First-principles data

SrCuSe<sub>2</sub> [Cmcm] | r²SCAN | DOS within ~0.2 eV of E<sub>F</sub>: 0.135 states/eV per atom